Simulation summary

strontium silver ruthenium oxide (Sr2Ag3RuO6) (#12)
functional: r2SCAN meta-GGA
mean field temperature: 79 K
Curie Weiss temperature: -94 K
magnon bandwidth: 15 meV
fastest magnon speed: 14 km/s
slowest magnon speed: 1.4 km/s

calcium hafnium vanadium oxide (Ca2HfVO6) (#12)
functional: r²SCAN+U
mean field temperature: 25 K
Curie Weiss temperature: -23 K